When LiSr$_2$BrO$_6$ in Fm$\bar{3}$m is calculated with DFT (r2SCAN), the ρ is 5.14 g cm⁻³, the signed distance to the hull of all other phases (positive above) is 16 meV/atom and the cohesion energy is 3.96 eV per atom.
When a-Fe$_{0.77}$P$_{0.12}$Si$_{0.11}$ is calculated with DFT (r2SCAN) (remark: a learned potential made the glass), the mass density is 6.990 g cm⁻³, the ⟨CN⟩ is 12.26, the mean nearest-neighbour bond distance is 2.558 Å and the formation energy is -0.109 eV per atom.